Simulation summary

| Compound | Symmetry | Method | Electronic density of states at the Fermi level N(EF) [per eV per atom] |
|---|---|---|---|
| Cr1 Cs3 Se4 | Aem2 | r2SCAN+rVV10 | 0.61 |